First-principles data

PBEsol gives FeRhPtAu5 (Pmm2) a unit cell volume (Z = 1) of 126.1 Å³.
r2SCAN predicts that Pb8SSe7 (#187) has a unit cell volume of 569.5 Å³, a number of formula units Z of 1 and a volume per atom of 35.59 Å³.
PBE predicts that Sn2Si3CGe4 (#8) has a unit cell volume (20 atoms) of 435.0 Å³.
GFN1-xTB (tight binding) gives Ti2S (#194) a unit cell volume (Z = 2) of 100.5 Å³.
PET-OMAD-S (machine-learned potential) gives Ge3As4 (#227) a unit cell volume (Z = 8) of 1237 Å³.
PBEsol gives MgRuO4 (#13) a unit cell volume (12 atoms) of 127.7 Å³ and a volume per atom of 10.64 Å³.
r2SCAN+U gives Li4Mn5O10 (#12) a unit cell volume of 358.3 Å³ and a number of atoms in the cell of 38.
PBEsol predicts that C40 CrSi2 has a unit cell volume (Z = 3) of 104.3 Å³.
PBEsol predicts that HfTi2O6 (C2/m) has a unit cell volume (18 atoms) of 203.5 Å³.
PBEsol gives LuZrTi2P2 (#107) a unit cell volume of 198.5 Å³ and a number of formula units Z of 2.
r2SCAN+rVV10 gives CaAgTeF (#129) a unit cell volume of 163.5 Å³ and a number of formula units Z of 2.
PBEsol gives ordered Cd0.75Hg0.25Te (#215) a unit cell volume of 274.8 Å³, a number of atoms in the cell of 8 and a volume per atom of 34.35 Å³.